Ba3Cr2MoO9 (barium chromium molybdenum oxide) (P6_3/mmc)
functional: r2SCAN, quasi-harmonic to first order, at constant pressure, with the electrons' part, if any
Cp(300 K) from r2SCAN: 302 J/(mol K)

MgCo2O4 (magnesium cobalt oxide) (Pnma)
functional: r2SCAN, quasi-harmonic to first order, at constant pressure, with the electrons' part, if any
Cp(300 K) from r2SCAN: 123.2 J/(mol K)